## monoclinic C₁₄H₁₆N₆O₂ (#9)
r²SCAN+rVV10 results
me* at 5° from c: 11 m0
electron m* (∥ b): 32 m0

## Cs3InCl4 (Cmcm)
r²SCAN+rVV10 results
electron m* (∥ b): 0.55 m0
effective mass of electrons along the crystallographic c axis: 1.1 m0
electron m* (∥ a): 1.1 m0

## monoclinic Ti₂Br₃Cl₃ (#6)
r²SCAN+U+rVV10 results
electron m* (∥ b): 4.5 m0
effective mass of electrons at an angle of 2° to the crystallographic a axis: 18 m0
electron effective mass along a direction 2° from the reciprocal axis c*: 40 m0

## monoclinic C₁₂H₁₅NO₈S (#4)
r²SCAN+rVV10 results
electron m* (∥ b): 22 m0

## tetragonal KCsGeBr₄ (#107)
r²SCAN+rVV10 results
me* in the ab plane: 0.17 m0
effective mass of electrons along the crystallographic c axis: 10 m0

## PtC4O2N2H10Cl2 (P-1)
r²SCAN+rVV10 results
electron effective mass m* along a direction tilted 13° from the reciprocal axis b*: 1.6 m0
conduction-band effective mass at 12° from [101̄]: 6.8 m0
effective mass of electrons at an angle of 31° to the crystallographic a axis: 8.8 m0

## trigonal Ca₃C₃Se (#156)
r²SCAN results
me* in the ab plane: 1.4 m0
effective mass of electrons along the crystallographic c axis: 1.4 m0

## triclinic V₄O₃F₉ (#1)
r²SCAN+U results
electron m* (∥ b): 3.0 m0